Calculations on Ca8PdPt2 (Cm, monoclinic) with r2SCAN yield a states at the Fermi level per eV per atom of its element (Ca 3d) of 0.32, a states at the Fermi level per eV per atom of its element (Pd 4d) of 0.057 and a states at the Fermi level per eV per atom of its element (Pt 5d) of 0.078.